Computed values

CdBeS2 [I-42d] by r²SCAN -> specific heat at constant volume at 298 K 0.450 J/g·K